{"compound": "Cu5Sn4 with Ga on 6 of 12 Sn sites", "method": "r²SCAN", "relative volume of formation [%]": -5.93, "heat of formation [eV/atom]": -0.0641, "energy relative to competing phases [eV/atom]": 0.0266}
{"compound": "Pd3In", "method": "r²SCAN", "relative volume of formation [%]": -10.1, "heat of formation [kJ/mol]": -197.6, "energy relative to competing phases [kJ/mol]": -30.8}